Crystal & Space group & Theory & Result \\
\hline
tetragonal Fe$_{3}$Ni$_{12}$Ge & P4/mmm, no. 123 & r2SCAN meta-GGA & net magnetic moment 16.92 μB/formula unit \\
cubic ZnIr$_{2}$S$_{4}$ & Fd-3m, no. 227 & r2SCAN meta-GGA & net moment per formula unit 0.00 μB \\